When the (100) surface of Zr2SiGe [Pmn21] (11.5 Å film) is calculated with DFT-PBEsol, the density of states within about 0.2 eV of the Fermi level is 0.448 states/eV per atom.

When Rb2NaIO5 [I4mm] is calculated with DFT-PBE, the formation energy is -1.06 eV per atom.

We ran r²SCAN+U on Ba2CrNpO6 (barium chromium neptunium oxide) [Fm-3m] and found that its largest atomic moment is 2.45 μB, its magnetisation is 0.08 T and its lead of parallel spins over the best other order is -26 meV per magnetic atom.

We ran DFT-r2SCAN on Sc2Se3 [R-3] and found that its static dielectric constant is 20.5.

We ran DFT-PBE on rhombohedral Sb (+2% biaxial strain in (10-10), no Poisson relaxation) and found that its resistivity times mean free path, ρλ (mean over directions) is 113.7 10⁻¹⁶ Ω m², its energy relative to the unstrained cell is 6.192 meV/atom and its mean in-plane stress, positive in tension is 1.429 GPa.

When YRu2Si2 [I4/mmm] is calculated with DFT-PBEsol, the bulk modulus is 164 GPa.

When (H3O)Ca(HSO4)3 [R3c] is calculated with r²SCAN+rVV10, the volume is 11.3 Å³ per atom.

When SO3 [P21/c] is calculated with r²SCAN+rVV10, the magnetic moment is 0.00 μB per atom.